| Crystal | Space group | System | Functional | Remark | Result | expt. |
|---|---|---|---|---|---|---|
| Sn₅S₇ (201̄) surface | C2/m | - | r2SCAN+rVV10 | - | workfunction 4.4 eV | - |
| La₂Y₅ | C2/c | - | r2SCAN meta-GGA | - | formation energy per atom 0.0 eV atom⁻¹ | - |
| aluminum (111) [Fm3̄m] grown on cesium tellurium bromide (111) [Fm3̄m] | - | - | r2SCAN+rVV10 | - | shortest interfacial contact distance 2.52 angstrom; dipole-induced potential shift at the interface -0.61 eV | - |
| B₃N₂As | Fmm2 | - | PBEsol+D3(BJ) | - | calculated band-gap energy 0.0 eV | - |
| Ca₂SeF₂ | I4/mmm | - | r2SCAN+SOC | - | valence-band spin splitting 0.00 meV; coefficient α of the SOC-induced valence-band spin splitting 0.00 eV Å; conduction-band spin splitting 0.00 meV; coefficient α of the linear-in-k spin splitting in the conduction band 0.00 eV Å | - |
| VSbO₄ | Pnna | - | r2SCAN meta-GGA | - | optical dielectric constant calculated with r2SCAN 6.64 | - |
| ReNCl4 | I4 | - | r2SCAN+rVV10 | - | energy offset between the first and second valence bands 0.00 eV | - |
| RbK₄CuO₂Se | P4/mmm | - | r2SCAN+rVV10 | - | energy offset between the first and second valence bands 0.00 eV | - |
| RbLuNiS3 | P21/m | - | r2SCAN+rVV10 | - | Weiss constant θ 39 K | - |
| Ta₃AlC₂ MAX phase | - | - | DFT-LDA | - | N(E) within ~0.4 eV of E_F 0.199 states/eV per atom | - |
| La₂O₂Te | I4/mmm | - | r2SCAN meta-GGA | - | specific isochoric heat capacity c_v at T = 298 K 0.254 J/(g K) | - |
| Zr3Al3C5 | P63/mmc | - | r2SCAN+rVV10 | - | theoretical density 5.15 g/cc; energy relative to competing phases -3 meV/atom; cohesive energy 6.86 eV atom⁻¹; DOS at the Fermi level 0.08 per eV per atom | density = 5.02 g/cm³ (ceramic) |
| Zr₂CuZn₃ | Pmm2 | - | r2SCAN meta-GGA | - | D(E_F) 0.71 per eV per atom | - |
| RhIrPt₂ | P4mm | - | r2SCAN meta-GGA | - | D(E_F) 1.17 per eV per atom | - |
| K₃Pd₃As₂ | R3̄m | - | r2SCAN+rVV10 | - | D(E_F) 0.39 per eV per atom | - |
| C11H16O5 | P-1 | - | HSE06 hybrid DFT | - | calculated E_g (direct) 5.24 eV; calculated SOC-corrected band gap 5.21 eV | - |
| La₂IrZn | Amm2 | - | r2SCAN meta-GGA | - | average volume of lanthanum atoms by Bader partitioning 24.8 Å³; average volume of iridium atoms by Bader partitioning 31.1 Å³; average volume of zinc atoms by Bader partitioning 22.4 Å³ | - |
| Na₂IrF₆ | P3̄1m | 2.5 GPa | HSE06 hybrid DFT | - | largest on-site spin moment 0.629 Bohr magnetons | - |
| K₂Pd₃Se₄ | Fddd | - | r2SCAN+rVV10 | - | V/N 25 A^3/atom | - |
| Mg₂CuPt₁₁Ga₂ | I4mm | dopant pair: middle | PET-OMat-S (machine-learned potential) | - | pair interaction energy (negative = attractive) -0.356 eV | - |
| Ba₂SrSeO₆ | Fm3̄m | Li(Sr) | r2SCAN with HSE06 band edges | - | zero-phonon line for electron capture in charge state 0 3.67 eV; relaxation energy for electron capture in charge state 0 1.04 eV; average phonon energy ⟨ħω⟩ for electron trapping at a defect of charge 0 56 meV; lower bound on the Huang–Rhys factor S for electron capture in charge state 0 18.7; classical CC-diagram barrier to nonradiative electron trapping by a defect of charge 0 1.66 eV; luminescence band maximum for radiative capture of an electron by the defect with charge 0 2.63 eV | - |
| I41md TaP(101) on C2/m As2Te3(100) | - | - | r2SCAN+rVV10 with HSE06 band edges | this method failed a lab check: a barrier's change between two metals on one substrate | electron injection barrier 0.66 eV; hole injection barrier 0.01 eV | - |
| aluminum niobate (201̄) [C2/m] on tin dioxide (101) [P4₂/mnm] | - | - | r2SCAN+rVV10 with HSE06 band edges | - | barrier height for holes going from AlNbO₄ to SnO₂ 0.733 eV; barrier height for electrons going from SnO₂ to AlNbO₄ 3.00 eV | - |
| Sr₂PdPuO₆ | R3̄ | - | r2SCAN+U | - | V/N 14 A^3/atom | - |